DFT results

Q: What does r²SCAN give for AlGaRu (No. 43)?
A: The unit cell volume (24 atoms) is 331.2 Å³.

Task: estimate the GGA-PBEsol result for SrAgPdGe2 (I-4m2).
Answer: unit cell volume (Z = 2) 200.3 Å³

Task: estimate the HSE06 result for Cd2Hg2S5Zn (No. 8).
Answer: unit cell volume 490.1 Å³ and number of atoms in the cell 20

Task: estimate the WC result for wurtzite beryllium oxide (No. 186).
Answer: unit cell volume (Z = 2) 27.72 Å³ and volume per atom 6.930 Å³

Q: What does rVV10 give for NiPSe3 (nickel phosphorus triselenide) (No. 12) (remark: not the ground state)?
A: The unit cell volume (Z = 4) is 440.3 Å³ and the volume per atom is 22.02 Å³.

Q: What does rev-vdW-DF2 give for In2Se5 (C2/m)?
A: The unit cell volume is 381.4 Å³ and the number of atoms in the cell is 14.

Q: What does r2SCAN+rVV10 give for C3N5Sc (No. 14)?
A: The unit cell volume is 685.4 Å³ and the number of formula units Z is 8.

Task: estimate the HSE06+D3 result for HgIn2Se4 (mercury indium selenide) (No. 12).
Answer: unit cell volume 749.3 Å³, number of formula units Z 4 and volume per atom 26.76 Å³

Q: What does r2SCAN+rVV10 give for Bi4O7 (No. 2)?
A: The unit cell volume is 337.7 Å³, the number of atoms in the cell is 22 and the volume per atom is 15.35 Å³.

Task: estimate the MACE-MPA-0 (machine-learned potential) result for CrFeRh2 (No. 47).
Answer: unit cell volume 52.92 Å³ and number of atoms in the cell 4

Q: What does GGA-PBE give for MgGeO2 (P21/m)?
A: The unit cell volume is 112.7 Å³, the number of formula units Z is 2 and the volume per atom is 14.09 Å³.

Task: estimate the PET-OMat-S (machine-learned potential) result for CuHg (No. 166).
Answer: unit cell volume (hexagonal axes) 100.3 Å³ and number of atoms in the cell 6

Task: estimate the r²SCAN result for Ba12SrCa6 (R-3).
Answer: unit cell volume (hexagonal axes, 57 atoms) 3435 Å³

Task: estimate the r2SCAN+U result for bixbyite-type titanium(III) oxide.
Answer: unit cell volume 884.8 Å³ and number of formula units Z 16

Task: estimate the PBE+U result for monoclinic potassium gadolinium tungstate.
Answer: unit cell volume (Z = 4) 680.2 Å³

Q: What does HSE06 give for CSc3Zn (No. 221)?
A: The unit cell volume is 91.32 Å³ and the number of formula units Z is 1.

Task: estimate the r²SCAN result for HfN64Ta63 (No. 225).
Answer: unit cell volume (Z = 4) 5504 Å³

Task: estimate the r²SCAN result for MgS6Zn5 (No. 12).
Answer: unit cell volume (Z = 2) 396.5 Å³

Q: What does r²SCAN give for Zr5VSb2 (I4/mcm)?
A: The unit cell volume (Z = 4) is 696.0 Å³.

Task: estimate the HSEsol result for Ga2Te3 (Cc).
Answer: unit cell volume (Z = 4) 612.6 Å³ and volume per atom 30.63 Å³

Q: What does vdW-DF3-opt2 give for Cu3Ge (Pm-3m)?
A: The unit cell volume (Z = 1) is 49.76 Å³.

Task: estimate the r²SCAN result for BaPRu (No. 129).
Answer: unit cell volume 164.7 Å³ and number of formula units Z 2

Task: estimate the r²SCAN result for MgPt2Ga2 (Pmmn).
Answer: unit cell volume 167.3 Å³ and number of atoms in the cell 10

Task: estimate the r²SCAN result for Al3Pt2V (No. 166).
Answer: unit cell volume (hexagonal axes) 1380 Å³ and number of atoms in the cell 90